Q: What does GGA-PBEsol give for Ca3STe2 (No. 164)?
A: The unit-cell volume (Z = 1) is 167.9 Å³ and the volume per atom is 27.98 Å³.

Task: estimate the MACE-MPA-0 (machine-learned potential) result for Ga2Bi5ScO2 (No. 139).
Answer: unit-cell volume 506.5 Å³ and number of atoms in the cell 20